Q: What does r²SCAN give for Y3Cu2 (No. 65)?
A: The field gradient Vzz (Cu) is -6.60 ×10²¹ V/m², the field gradient's asymmetry (Cu) is 0.22, the quadrupole coupling size (Cu) is 35.1 MHz and the highest NQR line (Cu) is 17.7 MHz.

Q: What does r²SCAN give for Na3Ce2YS6 (No. 12)?
A: The field gradient Vzz (Y) is 1.37 ×10²¹ V/m² and the field gradient's asymmetry (Y) is 0.25.

Q: What does r2SCAN+rVV10 give for Ta2VS6 (No. 8)?
A: The field gradient Vzz (Ta) is -22.6 ×10²¹ V/m², the field gradient's asymmetry (Ta) is 0.04, the quadrupole coupling size (Ta) is 1731 MHz, the highest NQR line (Ta) is 371 MHz, the field gradient Vzz (V) is -3.73 ×10²¹ V/m² and the field gradient's asymmetry (V) is 0.03.

Task: estimate the r²SCAN result for CaLa2Mg9 (No. 166).
Answer: field gradient Vzz (Ca) 0.32 ×10²¹ V/m², field gradient's asymmetry (Ca) 0.00, quadrupole coupling size (Ca) 0.313 MHz, highest NQR line (Ca) 0.067 MHz, field gradient Vzz (La) -5.62 ×10²¹ V/m² and field gradient's asymmetry (La) 0.00

Q: What does r2SCAN+rVV10 give for CaRhB (No. 129)?
A: The field gradient Vzz (B) is 0.76 ×10²¹ V/m², the field gradient's asymmetry (B) is 0.00, the quadrupole coupling size (B) is 0.747 MHz and the highest NQR line (B) is 0.373 MHz.

Q: What does r²SCAN give for Rh4Pt4Sn (No. 139)?
A: The field gradient Vzz (Sn) is -1.78 ×10²¹ V/m² and the field gradient's asymmetry (Sn) is 0.00.

Q: What does r²SCAN give for Ti6Ga2N (No. 139)?
A: The field gradient Vzz (Ga) is -0.36 ×10²¹ V/m², the field gradient's asymmetry (Ga) is 0.00, the quadrupole coupling size (Ga) is 1.50 MHz, the highest NQR line (Ga) is 0.748 MHz, the field gradient Vzz (N) is -0.10 ×10²¹ V/m² and the field gradient's asymmetry (N) is 0.00.

Task: estimate the r2SCAN+U result for SrFeSn(PO4)3 (R-3).
Answer: field gradient Vzz (Fe) -0.58 ×10²¹ V/m², field gradient's asymmetry (Fe) 0.00, field gradient Vzz (Sn) -0.68 ×10²¹ V/m², field gradient's asymmetry (Sn) 0.00, field gradient Vzz (P) -2.07 ×10²¹ V/m² and field gradient's asymmetry (P) 0.93

Q: What does r2SCAN+rVV10 give for Bi2SeS2 (No. 71)?
A: The field gradient Vzz (S) is 4.56 ×10²¹ V/m², the field gradient's asymmetry (S) is 0.33, the quadrupole coupling size (S) is 7.65 MHz and the highest NQR line (S) is 3.89 MHz.

Q: What does r2SCAN+rVV10 give for Mg2GeI6 (No. 162)?
A: The field gradient Vzz (Mg) is 0.007 ×10²¹ V/m², the field gradient's asymmetry (Mg) is 0.00, the quadrupole coupling size (Mg) is 0.034 MHz, the highest NQR line (Mg) is 0.010 MHz, the field gradient Vzz (Ge) is -0.038 ×10²¹ V/m² and the field gradient's asymmetry (Ge) is 0.00.

Q: What does r2SCAN+rVV10 give for FrInTe (Cmcm)?
A: The field gradient Vzz (Te) is -25.8 ×10²¹ V/m² and the field gradient's asymmetry (Te) is 0.44.

Q: What does r²SCAN give for PdPt2Zn4 (No. 139)?
A: The field gradient Vzz (Pd) is 9.93 ×10²¹ V/m², the field gradient's asymmetry (Pd) is 0.00, the quadrupole coupling size (Pd) is 159 MHz, the highest NQR line (Pd) is 47.6 MHz, the field gradient Vzz (Zn) is 7.97 ×10²¹ V/m² and the field gradient's asymmetry (Zn) is 0.49.

Q: What does r²SCAN give for CoFeRhS4 (No. 91)?
A: The field gradient Vzz (Rh) is -1.70 ×10²¹ V/m² and the field gradient's asymmetry (Rh) is 0.48.

Q: What does r2SCAN+U give for NaVO2 (No. 12)?
A: The field gradient Vzz (Na) is -1.23 ×10²¹ V/m², the field gradient's asymmetry (Na) is 0.17, the quadrupole coupling size (Na) is 3.10 MHz, the highest NQR line (Na) is 1.56 MHz, the field gradient Vzz (V) is -6.40 ×10²¹ V/m² and the field gradient's asymmetry (V) is 0.91.

Q: What does r²SCAN give for Ca2MgGa3Al4 (No. 115)?
A: The field gradient Vzz (Ca) is -1.01 ×10²¹ V/m², the field gradient's asymmetry (Ca) is 0.94, the quadrupole coupling size (Ca) is 0.995 MHz, the highest NQR line (Ca) is 0.193 MHz, the field gradient Vzz (Mg) is -1.45 ×10²¹ V/m² and the field gradient's asymmetry (Mg) is 0.00.

Q: What does r²SCAN give for Dy2NiAs2 (P63/mmc)?
A: The field gradient Vzz (Ni) is 3.63 ×10²¹ V/m², the field gradient's asymmetry (Ni) is 0.00, the quadrupole coupling size (Ni) is 14.2 MHz and the highest NQR line (Ni) is 7.11 MHz.